NbTi5C2As2 in Amm2 | PET-OMat-S (machine-learned potential) | cell volume per atom: 14.0 Å³/atom
perovskite PbCaO3 | r²SCAN + spin-orbit coupling (remark: The undoped crystal's own electrons and holes change the coefficient by 10 μV/K or more up to 10¹⁸ per cm³ at 900 K, and the second set's often at heavier doping and lower temperature too. Those values hang on the gap, and on giving electrons and holes the same relaxation time. r2SCAN usually makes a gap too narrow. HSE06 gives these bands a gap of 1.70 eV) | intrinsic a-axis conductivity normalised by the relaxation time τ at 900 K: 0.0064 ×10¹⁸ per Ω m s | intrinsic electrical conductivity in the b direction divided by the relaxation time at 900 K: 0.0064 ×10¹⁸ per Ω m s | intrinsic c-axis conductivity normalised by the relaxation time τ at 900 K: 0.0050 ×10¹⁸ per Ω m s
KNa4Br5 in C2/m | r²SCAN+rVV10 shifted to the HSE06 gap | long-wavelength refractive index: 1.67 | high-frequency dielectric constant ε∞: 2.81 | refractive index at a wavelength of 589 nm: 1.70 | birefringence Δn at long wavelengths: 0.001 | birefringence Δn at 589 nm: 0.002 | Abbe number: 37
Ag-Au compound AgAu in I4_1/amd | r2SCAN meta-GGA | calculated band gap with SOC: 0.00 eV
Mn2SnV3(PO4)6 in P1 | r²SCAN+U | average Bader charge of Mn: 1.63 e | average Bader charge of Sn: 2.75 e | average Bader charge of V: 2.17 e | average Bader charge of P: 3.91 e | average Bader charge of O: -1.50 e
GeS2 in P42/nmc, As on Ge's site | r²SCAN+rVV10 with HSE06 band edges | free-to-bound emission linewidth at 300 K (electron capture in charge state +1): 0.45 eV
Mg-Pd-Cu compound Mg3PdCu in Cmcm | r2SCAN meta-GGA | stiffness matrix element C11: 134 GPa | stiffness matrix element C12: 58.8 GPa | stiffness matrix element C13: 25.8 GPa | stiffness matrix element C22: 72.5 GPa | stiffness matrix element C23: 58.8 GPa | stiffness matrix element C33: 134 GPa
perovskite LaLuO3(100) covered by bcc Nb(110) | r²SCAN+rVV10 (remark: this method failed a lab check: work of separation) | interfacial work of separation: 2.00 J m-2
Al2B2P3Sb in R3m | PET-MAD-S 1.6 (machine-learned potential) | lowest zone-center optical phonon frequency (negative if imaginary): 77.52 cm-1 | κl,avg (300 K): 35.78 W/m-K | phonon thermal conductivity perpendicular to the c-axis at 300 K: 45.01 W/m-K | c-axis lattice thermal conductivity at 300 K: 17.32 W/m-K | directionally averaged lattice thermal conductivity at 300 K without isotope scattering: 36.46 W/m-K
Na4H2O2BrCl in Pm, -1% uniaxial strain along [010] | CAM-B3LYP (remark: without LO-TO splitting) | top zone-centre optical mode: 3827 cm-1
lead oxide Pb2O3 in P2_1/c | DFT (PBEsol) | K0: 77 GPa
thallium yttrium magnesium chloride TlYMgCl6 in P-31c | r²SCAN+rVV10 | magnitude of the Mg quadrupole coupling constant: 0.563 MHz | highest ν_NQR(Mg): 0.169 MHz | zz component of the Cl electric-field-gradient tensor in its principal axis system: -4.45 ×10²¹ V/m² | Cl quadrupolar asymmetry parameter ηQ: 0.22 | magnitude of the Cl quadrupole coupling constant: 8.80 MHz | highest ν_NQR(Cl): 4.43 MHz
cesium palladium chloride Cs2PdCl4 in P4/mmm, at 300 K | r²SCAN+rVV10 | lattice thermal conductivity (κl) along [100]: 0.70 W/m-K | κph ∥ b: 0.70 W/m-K | κph ∥ c: 0.93 W/m-K
Zr-Cu-Zn compound ZrCu3Zn in P2_1/m | r2SCAN meta-GGA | zz component of the Zr electric-field-gradient tensor in its principal axis system: 2.34 ×10²¹ V/m² | Zr quadrupolar asymmetry parameter ηQ: 0.72 | magnitude of the Zr quadrupole coupling constant: 9.95 MHz | highest ν_NQR(Zr): 2.75 MHz | zz component of the Zn electric-field-gradient tensor in its principal axis system: 1.43 ×10²¹ V/m² | Zn quadrupolar asymmetry parameter ηQ: 0.73
Ga2TeS, neutral Ga vacancy (VGa) (next to 1 Ga, 2 S and 1 Te) in a sheet, 32-atom cell | r²SCAN+D3(BJ)-ATM (remark: doubtful) | vacuum work function: 5.74 eV
sodium mercury arsenide Na3HgAs in P2_1/m | r²SCAN+rVV10 | b-axis electron effective mass: 0.13 m_0 | me* (⊥ bc): 0.17 m_0 | conduction-band effective mass along c: 0.30 m_0